## SrLaRu$_2$Si$_2$ (space group P4mm)
r²SCAN results
remark: metallic, and in good metals electrons carry most of the heat
bulk over shear modulus: 1.30
longitudinal sound speed: 4.04 km/s
transverse sound speed: 2.49 km/s
mean sound speed: 2.75 km/s
Debye temperature: 290 K
minimum lattice thermal conductivity: 0.63 W/(m K)

## CuIn$_2$PS$_2$ (space group I-4m2), 600 K
r²SCAN results
cubic forces at classical thermal displacements percent of harmonic: 29
four phonon percent of heat carrying phonons scattering: 32
tunnelling percent of conductivity: 4

## wurtzite CdSe (space group P63mc), +1% biaxial strain in the (10-10) plane
LDA results
lowest optical phonon at the zone centre (negative if imaginary): 33.78 cm⁻¹

## Ba$_2$RhZrO$_6$ (space group Fm-3m)
r²SCAN results
interband ε2 (3 eV): 0.81
interband ε2 (5 eV): 7.7

## tetragonal MgH$_2$(110)/rhombohedral LaCuO$_2$(01-12) interface
r²SCAN+rVV10 results
work of separation: 1.14 J/m²
shortest distance across: 2.01 Å
interface dipole: 1.22 eV

## awaruite (Ni$_3$Fe), uniaxially strained by -1% along [110]
r²SCAN+rVV10 results
net moment: 1.32 μB/atom
measured: unstrained Fe0.25Ni0.75 (Pm-3m): saturation moment per atom 1.22 μB (single crystal, 300 K, atomically ordered, volume magnetization)

## Cs$_3$Ho$_2$Br$_9$ (space group R-3c)
r²SCAN+rVV10 results
remark: 4f levels left out
energy above hull: 0.0 meV/atom
density: 4.81 g/cm³

## Fr$_2$Zn$_2$S$_3$ (space group C2/m)
HSE06 results
calculated least direct gap: 2.76 eV
calculated band gap with spin-orbit coupling: 2.73 eV
calculated least direct gap with spin-orbit coupling: 2.73 eV